DFT results

Compound; Space group; Theory; Cell volume per atom [Å³ per atom]
monoclinic KBr2; #12; PBE0-1/3; 42